formula & space group & functional & result \\
\hline
BaRhAs$_{2}$ & Fmm2, orthorhombic & r²SCAN & field gradient Vzz (Ba) -9.24 ×10²¹ V/m²; field gradient's asymmetry (Ba) 0.07; quadrupole coupling size (Ba) 52.7 MHz; highest NQR line (Ba) 26.4 MHz; field gradient Vzz (Rh) -0.84 ×10²¹ V/m²; field gradient's asymmetry (Rh) 0.48 \\
Ca$_{2}$Zn$_{4}$Al$_{3}$ & Cmce, orthorhombic & r²SCAN & field gradient Vzz (Ca) 1.10 ×10²¹ V/m²; field gradient's asymmetry (Ca) 0.12; quadrupole coupling size (Ca) 1.09 MHz; highest NQR line (Ca) 0.233 MHz \\
NiSnTe & Pca21 & r²SCAN & field gradient Vzz (Te) -5.61 ×10²¹ V/m²; field gradient's asymmetry (Te) 0.41 \\
C$_{13}$H$_{15}$NO$_{3}$ & P$\bar{1}$, triclinic & r2SCAN+rVV10 & field gradient Vzz (N) -4.48 ×10²¹ V/m²; field gradient's asymmetry (N) 0.59; quadrupole coupling size (N) 2.22 MHz; highest NQR line (N) 1.99 MHz \\
Sc$_{4}$BBr$_{3}$Cl$_{2}$ & C2/m, monoclinic & r²SCAN & field gradient Vzz (B) -0.23 ×10²¹ V/m²; field gradient's asymmetry (B) 0.24; quadrupole coupling size (B) 0.223 MHz; highest NQR line (B) 0.113 MHz; field gradient Vzz (Cl) -0.86 ×10²¹ V/m²; field gradient's asymmetry (Cl) 0.40 \\
Ca$_{4}$SbAsI$_{2}$ & P2/m, monoclinic & r2SCAN+rVV10 & field gradient Vzz (Sb) 4.37 ×10²¹ V/m²; field gradient's asymmetry (Sb) 0.78; quadrupole coupling size (Sb) 57.4 MHz; highest NQR line (Sb) 15.7 MHz; field gradient Vzz (As) 3.36 ×10²¹ V/m²; field gradient's asymmetry (As) 0.70 \\
Cs$_{2}$ZnHfS$_{4}$ & Fddd, orthorhombic & r2SCAN+rVV10 & field gradient Vzz (S) 6.51 ×10²¹ V/m²; field gradient's asymmetry (S) 0.22; quadrupole coupling size (S) 10.9 MHz; highest NQR line (S) 5.51 MHz \\
Rb$_{2}$LiNpS$_{4}$ & P2/m, monoclinic & r2SCAN+rVV10 & field gradient Vzz (Li) -0.045 ×10²¹ V/m²; field gradient's asymmetry (Li) 0.64; quadrupole coupling size (Li) 0.043 MHz; highest NQR line (Li) 0.023 MHz \\